First-principles data

orthorhombic La2NiZn (Amm2, orthorhombic), 4.5 GPa; PBEsol; longest distance from Ni to its first shell of neighbours: 3.039 Å; change in volume: -8.968 %
monoclinic Ta2IrNi8 (C2/m, monoclinic), ε_biax = +0.75% in the (001) plane; r2SCAN; longest distance from Ni to its first shell of neighbours: 2.679 Å; strain normal to the (001) plane: -0.749 %